DFT results

At the r2SCAN+rVV10 level, CuCd$_{2}$GaTe$_{4}$(110) in I$\bar{4}$2m, no. 121 (Cd$_{2}$Te$_{2}$-terminated, with CuGaTe$_{2}$ beneath, from the bulk band edges) shows an E$_{vac}$ − E$_{CBM}$ of 4.3 eV.